Simulation summary

Compound	Symmetry	Theory	Remark	Bulk over shear modulus	Longitudinal sound speed [km/s]	Transverse sound speed [km/s]	Mean sound speed [km/s]	Debye temperature [K]	Minimum lattice thermal conductivity [W/(m K)]
MnCu₆Ga	P6̄m2	r2SCAN	metallic, and in good metals electrons carry most of the heat	3.17	4.87	2.30	2.58	334	0.99
MgRuO₄	P2₁/c	r2SCAN	-	1.91	7.26	4.03	4.49	607	1.8
Ca₂Os₃B₅	C2	r2SCAN	metallic, and in good metals electrons carry most of the heat	2.39	5.49	2.85	3.19	394	1.1
kukharenkoite Ba₂Ce(CO₃)₃F	-	r²SCAN+U	-	2.16	4.96	2.66	2.97	371	1.0
Y₃Ti₃Rh₉Si₂	P6̄2m	r2SCAN	metallic, and in good metals electrons carry most of the heat	2.47	5.64	2.89	3.24	382	0.99